DFT results

| Crystal | Space group | Functional | Result |
|---|---|---|---|
| monoclinic C₁₄H₁₂Cl₂CuN₄S₂ | P2₁, monoclinic | r2SCAN+rVV10 | Cu-site V_zz -3.89 ×10²¹ V/m²; EFG asymmetry parameter η at the Cu site 0.75; abs(C_Q) for Cu 20.7 MHz; highest NQR transition frequency for Cu 11.3 MHz |
| monoclinic Cs₂CeAg₂S₄ | C2/m, monoclinic | r2SCAN+rVV10 | mean Bader charge on cesium atoms 0.79 e; mean Bader charge on silver atoms 0.32 e; mean Bader charge on cerium atoms 1.94 e; mean Bader charge on sulfur atoms -1.04 e |